Calculated properties

Task: estimate the optB86b-vdW result for BeCdSSe [P3m1].
Answer: cell volume (4 atoms) 83.90 Å³

Task: estimate the MACE-MPA-0 (machine-learned potential) result for NaV2S2O [P4/mmm].
Answer: cell volume (Z = 1) 107.3 Å³ and volume per atom 17.88 Å³

Task: estimate the MACE-MPA-0 (machine-learned potential) result for ordered Si₀.₅Ge₀.₃₇₅Sn₀.₁₂₅ [P3m1].
Answer: conventional cell volume 186.6 Å³ and number of atoms in the cell 8

Q: What does r2SCAN+U+rVV10 give for TlWOCl₄ [C2/m]?
A: The volume of the conventional unit cell (14 atoms) is 326.2 Å³ and the volume per atom is 23.30 Å³.

Q: What does optB88-vdW give for WNi₃ intermetallic [P6₃/mmc]?
A: The cell volume (Z = 2) is 95.44 Å³.

Q: What does Buckingham (force field) give for anatase TiO2 [I41/amd]?
A: The unit cell volume (Z = 4) is 136.0 Å³ and the volume per atom is 11.34 Å³.

Task: estimate the r2SCAN result for cerium europium erbium nitride (Ce₃EuErN₅) [C2/m].
Answer: unit-cell volume 635.6 Å³, number of atoms in the cell 40 and volume per atom 15.89 Å³

Task: estimate the r2SCAN+rVV10 result for calcium manganese niobium oxide (CaMn₂NbO₆) [P1].
Answer: unit-cell volume (10 atoms) 117.1 Å³

Q: What does HSE06 give for InGa₄PAs₄ [R3m]?
A: The cell volume V (hexagonal axes, 30 atoms) is 704.7 Å³.

Q: What does r2SCAN give for CdAl10O16 [R3m]?
A: The unit-cell volume (hexagonal axes, 81 atoms) is 774.4 Å³.

Task: estimate the r2SCAN result for Ag₂CdZn₃Ga₂S₈ [P1].
Answer: unit cell volume 339.8 Å³, number of atoms in the cell 16 and volume per atom 21.24 Å³

Task: estimate the r2SCAN result for Ba2Au3Ge [Imm2].
Answer: cell volume V 343.9 Å³, number of formula units Z 2 and volume per atom 28.66 Å³

Q: What does MACE-MPA-0 (machine-learned potential) give for cesium sodium tantalum selenide (CsNa₂TaSe₄) [I-42m]?
A: The unit cell volume is 552.0 Å³, the number of formula units Z is 2 and the volume per atom is 34.50 Å³.

Task: estimate the PBEsol result for Hf₂Nb₂In intermetallic [I4/mmm].
Answer: unit cell volume 197.1 Å³, number of formula units Z 2 and volume per atom 19.71 Å³

Task: estimate the HSEsol result for barium lead fluoride (BaPb₂F₆) [P-6].
Answer: unit cell volume 141.9 Å³ and number of atoms in the cell 9

Q: What does r2SCAN give for HfIr₂Cu intermetallic [P4/mmm]?
A: The volume of the conventional unit cell (Z = 1) is 59.37 Å³.